Computed values

## cubic ZrO2 [Fm-3m]
DFT (r2SCAN) results
separation between the self-trapped electron level and the bottom of the conduction band: 0.96 eV
electron self-trapping energy: 0.07 eV
E_CBM − E_level for an electron self-trapped on zirconium: 0.96 eV